Calculations on Mg4ZnS5 (I-4m2) with r2SCAN meta-GGA yield a unit cell volume of 440.6 Å³ and a number of atoms in the cell of 20.
With DFT (PBEsol), we obtain for W$_{5}$TiNi$_{2}$ (No. 115) a unit cell volume of 115.2 Å³ and a number of formula units Z of 1.
Calculations on Mn2OS (P-4m2) with DFT (PBEsol) yield a unit cell volume of 58.52 Å³, a number of formula units Z of 1 and a volume per atom of 14.63 Å³.
With PET-MAD-S 1.6+D3(BJ) (machine-learned potential), we obtain for SiTe$_{2}$ (No. 92) a cell volume V (Z = 4) of 390.2 Å³.
Calculations on YPtSn2 (P4/mmm) with MACE-MPA-0 (machine-learned potential) yield a volume of the conventional unit cell of 89.14 Å³ and a number of formula units Z of 1.
With r2SCAN meta-GGA, we obtain for Cu6AlGe (P-6m2) a conventional cell volume of 97.81 Å³, a number of formula units Z of 1 and a volume per atom of 12.23 Å³.
With r2SCAN meta-GGA, we obtain for Ca$_{2}$SnPBr$_{3}$ (No. 123) a unit cell volume (Z = 1) of 207.1 Å³.
With DFT (PBEsol), we obtain for NaH$_{2}$PO$_{3}$Te (No. 8) a unit-cell volume (16 atoms) of 240.5 Å³.